First-principles data

1. monoclinic Ag2PuSe4Tl2 (C2/m): r2SCAN+rVV10 elastic constant (C46) 2.3 GPa
2. cubic Tm6Zn23 (Fm-3m): DFT-r2SCAN elastic constant (C11) 138 GPa, elastic constant (C12) 65.3 GPa, elastic constant (C44) 62.3 GPa